Simulation summary

hybrid DFT (HSE06) run on CoAs2O6 (P-31m) (remark: without scattering by spins) finished: κ_ph(300 K) along a from HSE06 Boltzmann transport calculations = 23.31 W m-1 K-1, κ_L along b at 300 K (BTE, HSE06) = 23.31 W m-1 K-1, κ_L along c at 300 K (HSE06, phonon BTE) = 10.70 W m-1 K-1, mean lattice contribution to the thermal conductivity at 300 K with all elements monoisotopic (Boltzmann equation, HSE06) = 19.13 W m-1 K-1, largest eigenvalue of the κ_l tensor at 300 K (HSE06 + BTE) = 23.31 W m-1 K-1
hybrid DFT (HSE06) run on Ag2InGaO4 (P-3m1) finished: κ_ph(300 K) along a from HSE06 Boltzmann transport calculations = 10.17 W m-1 K-1, κ_L along b at 300 K (BTE, HSE06) = 10.17 W m-1 K-1, κ_L along c at 300 K (HSE06, phonon BTE) = 16.74 W m-1 K-1, κ-weighted median phonon MFP (HSE06, BTE, 300 K) = 40.2 nm, mean lattice contribution to the thermal conductivity at 300 K with all elements monoisotopic (Boltzmann equation, HSE06) = 12.45 W m-1 K-1, four-phonon scattering rate normalized to the total rate for heat-carrying phonons at 300 K (BTE at the HSE06 level) = 13.4 %
hybrid DFT (HSE06) run on InNbO4 (P2/c) finished: κ_ph(300 K) along a from HSE06 Boltzmann transport calculations = 9.52 W m-1 K-1, κ_L along b at 300 K (BTE, HSE06) = 6.38 W m-1 K-1, κ_L along c at 300 K (HSE06, phonon BTE) = 11.63 W m-1 K-1, κ-weighted median phonon MFP (HSE06, BTE, 300 K) = 35.2 nm, mean lattice contribution to the thermal conductivity at 300 K with all elements monoisotopic (Boltzmann equation, HSE06) = 9.19 W m-1 K-1, four-phonon scattering rate normalized to the total rate for heat-carrying phonons at 300 K (BTE at the HSE06 level) = 4.3 %
hybrid DFT (HSE06) run on Bi2Mg4O9 (P-3c1) finished: κ_ph(300 K) along a from HSE06 Boltzmann transport calculations = 6.93 W m-1 K-1, κ_L along b at 300 K (BTE, HSE06) = 6.93 W m-1 K-1, κ_L along c at 300 K (HSE06, phonon BTE) = 8.28 W m-1 K-1, κ-weighted median phonon MFP (HSE06, BTE, 300 K) = 84.9 nm, mean lattice contribution to the thermal conductivity at 300 K with all elements monoisotopic (Boltzmann equation, HSE06) = 7.44 W m-1 K-1, four-phonon scattering rate normalized to the total rate for heat-carrying phonons at 300 K (BTE at the HSE06 level) = 2.4 %
hybrid DFT (HSE06) run on ordered Mg0.25Cd0.75Se (I-42m) finished: κ_ph(300 K) along a from HSE06 Boltzmann transport calculations = 6.11 W m-1 K-1, κ_L along b at 300 K (BTE, HSE06) = 6.11 W m-1 K-1, κ_L along c at 300 K (HSE06, phonon BTE) = 5.86 W m-1 K-1, κ-weighted median phonon MFP (HSE06, BTE, 300 K) = 191.9 nm, mean lattice contribution to the thermal conductivity at 300 K with all elements monoisotopic (Boltzmann equation, HSE06) = 6.13 W m-1 K-1, four-phonon scattering rate normalized to the total rate for heat-carrying phonons at 300 K (BTE at the HSE06 level) = 17.7 %
hybrid DFT (HSE06) run on NdBiO2Cl2 (P4mm) finished: κ_ph(300 K) along a from HSE06 Boltzmann transport calculations = 3.72 W m-1 K-1, κ_L along b at 300 K (BTE, HSE06) = 3.72 W m-1 K-1, κ_L along c at 300 K (HSE06, phonon BTE) = 1.02 W m-1 K-1, κ-weighted median phonon MFP (HSE06, BTE, 300 K) = 7.4 nm, mean lattice contribution to the thermal conductivity at 300 K with all elements monoisotopic (Boltzmann equation, HSE06) = 2.84 W m-1 K-1, four-phonon scattering rate normalized to the total rate for heat-carrying phonons at 300 K (BTE at the HSE06 level) = 9.7 %
hybrid DFT (HSE06) run on HfNF (P21/c) finished: κ_ph(300 K) along a from HSE06 Boltzmann transport calculations = 2.43 W m-1 K-1, κ_L along b at 300 K (BTE, HSE06) = 5.08 W m-1 K-1, κ_L along c at 300 K (HSE06, phonon BTE) = 6.27 W m-1 K-1, κ-weighted median phonon MFP (HSE06, BTE, 300 K) = 3.5 nm, mean lattice contribution to the thermal conductivity at 300 K with all elements monoisotopic (Boltzmann equation, HSE06) = 4.63 W m-1 K-1, four-phonon scattering rate normalized to the total rate for heat-carrying phonons at 300 K (BTE at the HSE06 level) = 12.6 %
hybrid DFT (HSE06) run on Zn3Ta2O8 (C2/c) finished: κ_ph(300 K) along a from HSE06 Boltzmann transport calculations = 7.31 W m-1 K-1, κ_L along b at 300 K (BTE, HSE06) = 6.39 W m-1 K-1, κ_L along c at 300 K (HSE06, phonon BTE) = 6.45 W m-1 K-1, κ-weighted median phonon MFP (HSE06, BTE, 300 K) = 112.3 nm, mean lattice contribution to the thermal conductivity at 300 K with all elements monoisotopic (Boltzmann equation, HSE06) = 6.55 W m-1 K-1, four-phonon scattering rate normalized to the total rate for heat-carrying phonons at 300 K (BTE at the HSE06 level) = 6.2 %
hybrid DFT (HSE06) run on PbTi2O6 (C2/m) finished: κ_ph(300 K) along a from HSE06 Boltzmann transport calculations = 4.59 W m-1 K-1, κ_L along b at 300 K (BTE, HSE06) = 6.84 W m-1 K-1, κ_L along c at 300 K (HSE06, phonon BTE) = 4.81 W m-1 K-1, κ-weighted median phonon MFP (HSE06, BTE, 300 K) = 17.2 nm, mean lattice contribution to the thermal conductivity at 300 K with all elements monoisotopic (Boltzmann equation, HSE06) = 5.39 W m-1 K-1, four-phonon scattering rate normalized to the total rate for heat-carrying phonons at 300 K (BTE at the HSE06 level) = 7.1 %
hybrid DFT (HSE06) run on KPt2Se3 (R-3m) finished: κ_ph(300 K) along a from HSE06 Boltzmann transport calculations = 3.69 W m-1 K-1, κ_L along b at 300 K (BTE, HSE06) = 3.69 W m-1 K-1, κ_L along c at 300 K (HSE06, phonon BTE) = 0.45 W m-1 K-1, κ-weighted median phonon MFP (HSE06, BTE, 300 K) = 38.4 nm, mean lattice contribution to the thermal conductivity at 300 K with all elements monoisotopic (Boltzmann equation, HSE06) = 2.68 W m-1 K-1, four-phonon scattering rate normalized to the total rate for heat-carrying phonons at 300 K (BTE at the HSE06 level) = 10.6 %
hybrid DFT (HSE06) run on SrLa2O4 (Fd-3m) finished: κ_ph(300 K) along a from HSE06 Boltzmann transport calculations = 7.82 W m-1 K-1, κ_L along b at 300 K (BTE, HSE06) = 7.82 W m-1 K-1, κ_L along c at 300 K (HSE06, phonon BTE) = 7.82 W m-1 K-1, κ-weighted median phonon MFP (HSE06, BTE, 300 K) = 95.8 nm, mean lattice contribution to the thermal conductivity at 300 K with all elements monoisotopic (Boltzmann equation, HSE06) = 7.83 W m-1 K-1, four-phonon scattering rate normalized to the total rate for heat-carrying phonons at 300 K (BTE at the HSE06 level) = 4.8 %